Simulation summary

LuZnGaO4 [P21/m, #11] was studied in DFT (r2SCAN), where its volume of the conventional unit cell (Z = 4) equals 332.9 Å³. MgZnS2 [R3m] was studied in DFT-PBEsol, where its volume of the conventional unit cell (hexagonal axes) equals 250.3 Å³ and its number of atoms in the cell equals 12. rhombohedral KNbO3 was studied in DFT (LDA), where its volume of the conventional unit cell (hexagonal axes, Z = 3) equals 186.4 Å³ and its volume per atom equals 12.43 Å³. Within PET-OMAD-S (machine-learned potential), YRu2Ge2 [I4/mmm] is found to have a volume of the conventional unit cell of 172.8 Å³ and a number of atoms in the cell of 10. Within DFT (LDA), Ga3AlN2P2 [Cmm2, #35] is found to have a volume of the conventional unit cell of 238.1 Å³ and a number of formula units Z of 2. Rb2KTlF4 [P2/m, #10] was studied in DFT (r2SCAN), where its volume of the conventional unit cell equals 170.3 Å³ and its number of atoms in the cell equals 8. SrZrSe3 [Pnma, #62] was studied in r²SCAN+D3, where its volume of the conventional unit cell equals 513.4 Å³, its number of atoms in the cell equals 20 and its volume per atom equals 25.67 Å³. Within DFT (r2SCAN), CsRbHfCl6 [P3m1, #156] is found to have a volume of the conventional unit cell (Z = 1) of 271.7 Å³. Within DFT (r2SCAN), Rh2Sb [Fm-3m, #225] is found to have a volume of the conventional unit cell (Z = 4) of 215.4 Å³. NiRu2 [P-3m1, #164] was studied in SevenNet-l3i5 (machine-learned potential), where its volume of the conventional unit cell equals 40.28 Å³ and its number of formula units Z equals 1. Heusler MgPd2In was studied in PET-OMat-S (machine-learned potential), where its volume of the conventional unit cell (Z = 4) equals 273.6 Å³ and its volume per atom equals 17.10 Å³. LiY2PO6 [P21/c, #14] was studied in DFT (r2SCAN), where its volume of the conventional unit cell (20 atoms) equals 199.0 Å³. Na4PNF2 [P3m1] was studied in SevenNet-l3i5 (machine-learned potential), where its volume of the conventional unit cell equals 131.5 Å³ and its number of formula units Z equals 1. RuNi [R-3m] was studied in PET-OMat-S (machine-learned potential), where its volume of the conventional unit cell (hexagonal axes) equals 74.77 Å³, its number of atoms in the cell equals 6 and its volume per atom equals 12.46 Å³. InCl [Cmcm, #63] was studied in optB86b-vdW, where its volume of the conventional unit cell equals 230.3 Å³ and its number of formula units Z equals 4. BiSb3S3Te3 [Cm] was studied in r²SCAN+D3(BJ), where its volume of the conventional unit cell (20 atoms) equals 584.7 Å³.